Simulation summary

BaTa6O16 (Amm2) by DFT (r2SCAN) -> energy above the ground-state hull 7 meV/atom, E$_{coh}$ per atom 7.30 eV atom⁻¹, mass density 8.14 g/cm3, formation energy per atom including spin-orbit coupling -3.155 eV atom⁻¹
Mg$_{2}$GeBi (R3m) by r2SCAN+rVV10 -> optical reflectivity R at 450 nm 49 %, optical reflectivity R at 550 nm 39 %, optical reflectivity R at 633 nm 39 %, optical reflectivity R at 650 nm 38 %
rubidium sodium aluminum phosphide (Rb$_{2}$NaAlP$_{2}$) (Ibam) by r2SCAN with spin–orbit coupling -> spin-orbit-induced spin splitting in the valence band 0.00 meV, valence-band spin-splitting coefficient α 0.00 eV Å, conduction-electron spin splitting 0.00 meV, coefficient α of the linear-in-k spin splitting in the conduction band 0.00 eV Å
lithium lutetium sulfide (Li$_{3}$LuS$_{3}$) (R$\bar{3}$) by hybrid DFT (HSE06) -> calculated smallest direct band-gap energy E$_{g}$,dir 4.54 eV, calculated E$_{g}$^SOC 4.11 eV